Task: estimate the SevenNet-l3i5 (machine-learned potential) result for NaAgPdH4 in I-4m2.
Answer: volume of the unit cell (Z = 2) 165.9 Å³

Q: What does r²SCAN give for Ti4CaSr3O12 in C2, no. 5?
A: The volume of the unit cell is 470.4 Å³, the number of formula units Z is 2 and the volume per atom is 11.76 Å³.

Q: What does r²SCAN give for MgLaKTeO6 in I-4, no. 82?
A: The volume of the unit cell (Z = 2) is 248.8 Å³ and the volume per atom is 12.44 Å³.

Q: What does r²SCAN give for RuFeHf2 in P4/mmm, no. 123?
A: The volume of the unit cell is 64.76 Å³ and the number of atoms in the cell is 4.

Task: estimate the HSE06 result for TeSO4 in Ima2, no. 46.
Answer: volume of the unit cell (24 atoms) 366.2 Å³

Q: What does r²SCAN give for Li4CaO3 in R-3m?
A: The volume of the unit cell (hexagonal axes, 24 atoms) is 229.0 Å³.

Task: estimate the r²SCAN result for Sn2Cd2As3Sb in P1, no. 1.
Answer: volume of the unit cell 239.7 Å³ and number of atoms in the cell 8

Task: estimate the r2SCAN+rVV10 result for Nb6Sr14O29 in P1, no. 1.
Answer: volume of the unit cell 714.4 Å³ and number of atoms in the cell 49

Task: estimate the r²SCAN result for CaAl4O7 in C2/c.
Answer: volume of the unit cell 596.2 Å³ and number of formula units Z 4

Task: estimate the HSE06 result for Na2K3RbP2 in P3m1, no. 156.
Answer: volume of the unit cell 251.8 Å³, number of formula units Z 1 and volume per atom 31.48 Å³

Q: What does r²SCAN give for cubic V3Si?
A: The volume of the unit cell is 102.3 Å³ and the number of formula units Z is 2.

Q: What does LDA give for NbAlO4 in F-43m, no. 216?
A: The volume of the unit cell is 556.7 Å³ and the number of formula units Z is 4.